Calculated properties

With r2SCAN, we obtain for orthorhombic Cu<sub>5</sub>ZnGe in Cmmm a formation enthalpy of 0.1 eV atom⁻¹.
With PBEsol, we obtain for tetragonal BeHgSiGeAs<sub>4</sub> in I-4 ((1+1) SL) a formation enthalpy of -0.1 eV atom⁻¹.
Calculations on CuTa3Nb2Ru6 in P4mm with SevenNet-l3i5 (machine-learned potential) yield a formation enthalpy of -0.3 eV atom⁻¹.
With AM05, we obtain for cubic Mn<sub>4</sub>Pd<sub>4</sub>BiSb<sub>3</sub> in P-43m (remark: doubtful: it includes the strain energy of another functional's geometry) a formation enthalpy of -0.1 eV atom⁻¹.
Calculations on orthorhombic BaLaAgS<sub>3</sub> in Cmcm with PBEsol yield a formation enthalpy of -1.7 eV atom⁻¹.
With r2SCAN, we obtain for SrAg6O4 in Pnna a formation enthalpy of -0.7 eV atom⁻¹.
With PBEsol, we obtain for trigonal AuCd<sub>2</sub>SnBi in P3m1 a formation enthalpy of 0.0 eV atom⁻¹.
With r²SCAN+rVV10, we obtain for tetragonal In<sub>2</sub>SnSe<sub>4</sub> in P-42m a formation enthalpy of -0.5 eV atom⁻¹.
With r2SCAN, we obtain for trigonal MgPtSbO<sub>6</sub> in P-31c a formation enthalpy of -1.4 eV atom⁻¹.
With r2SCAN, we obtain for cubic TiFeNiAl in F-43m a formation enthalpy of -0.5 eV atom⁻¹.
Calculations on tetragonal YScN<sub>2</sub> in P4/nmm ((2+2) SL) with HSE06 yield a formation enthalpy of -2.0 eV atom⁻¹.
Calculations on trigonal Cu<sub>3</sub>AsP in P-3m1 with r²SCAN+rVV10 yield a formation enthalpy of -0.1 eV atom⁻¹.
Calculations on Tl2PbHgCl4 in C2/m with r²SCAN+rVV10 yield a formation enthalpy of -1.1 eV atom⁻¹.
Calculations on rhombohedral Mo<sub>2</sub>Cr<sub>3</sub>Fe in R-3m with MACE-MPA-0 (machine-learned potential) yield a formation enthalpy of 0.1 eV atom⁻¹.
With HSEsol, we obtain for calcium ferrite-type SrIn<sub>2</sub>O<sub>4</sub> a formation enthalpy of -2.1 eV atom⁻¹.
With PBEsol, we obtain for trigonal ZrV<sub>3</sub>Mo<sub>2</sub>N<sub>6</sub> in P3m1 a formation enthalpy of -1.0 eV atom⁻¹.
Calculations on monoclinic GdMoO<sub>4</sub>Cl in C2/m with r²SCAN+U yield a formation enthalpy of -2.6 eV atom⁻¹.
Calculations on Mg5Ga3 in Cmmm with r2SCAN yield a formation enthalpy of -0.1 eV atom⁻¹.
With r2SCAN, we obtain for orthorhombic TmIrGe in Pnma a formation enthalpy of -1.1 eV atom⁻¹.
Calculations on cubic Ba<sub>2</sub>RuCoO<sub>6</sub> in Fm-3m with LDA (remark: doubtful: it includes the strain energy of another functional's geometry) yield a formation enthalpy of -2.2 eV atom⁻¹.
Calculations on cubic TaSn in F-43m with RPA@r²SCAN yield a formation enthalpy of 1.6 eV atom⁻¹.
With r2SCAN, we obtain for tetragonal ScHfZnAl in P4mm a formation enthalpy of -0.4 eV atom⁻¹.
Calculations on Ca2MnVO6 in P21/m with r²SCAN+U yield a formation enthalpy of -2.8 eV atom⁻¹.
Calculations on hexagonal Ti<sub>2</sub>TaB<sub>6</sub> in P6/mmm with HSE06 (remark: doubtful: it includes the strain energy of another functional's geometry) yield a formation enthalpy of -1.0 eV atom⁻¹.